formula  space group  method  result
La₅Pt₂As  I4/mcm  r2SCAN  interband ε_2 at 0.5 eV 90; interband ε_2 at 0.75 eV 56; interband ε_2 at 1 eV 42; interband ε_2 at 1.25 eV 31; interband ε_2 at 1.5 eV 21; interband ε_2 at 2 eV 12
BaCaPdZn  R3m  r2SCAN+rVV10  V_zz(Zn) 7.57 ×10²¹ V/m²; asymmetry parameter η of the Zn EFG tensor 0.00; absolute value of the nuclear quadrupole coupling constant of zinc 22.3 MHz; highest-frequency Zn NQR line 6.70 MHz
Ta₄VSi₃  I4/mcm  r2SCAN  average volume per atom 15.1 Å^3/atom
K₂NiCl₅  I4mm  r2SCAN+U+rVV10  average electron effective mass 2.70 m0